Formula  Space group  Method  Remark  Extinction coefficient at 589 nm
SrCu2GeSe4  P3221  PBEsol  doubtful: two programs disagree under PBEsol  1.147